Simulation summary

According to r2SCAN+rVV10, CsLiPtCl6 (space group P312) has a formation energy relative to the convex hull of 78 meV atom⁻¹, an E_coh of 3.22 eV atom⁻¹, a density ρ of 3.42 g/cm^3 and a formation energy with SOC of -1.408 eV atom⁻¹.
According to r2SCAN, Na7O2I2Cl (space group I4/mmm) has a formation energy relative to the convex hull of 6 meV atom⁻¹, an E_coh of 2.95 eV atom⁻¹, a density ρ of 3.08 g/cm^3 and a formation energy with SOC of -1.528 eV atom⁻¹.
At the r2SCAN+U level, monoclinic RbFe3(CO3)4 (space group C2) shows a formation energy relative to the convex hull of 54 meV atom⁻¹ and a density ρ of 3.69 g/cm^3.
At the r2SCAN+rVV10 level, HgIn2ZrBr6 (space group R3) shows a formation energy relative to the convex hull of 93 meV atom⁻¹, an E_coh of 3.12 eV atom⁻¹, a density ρ of 4.49 g/cm^3 and a formation energy with SOC of -1.012 eV atom⁻¹.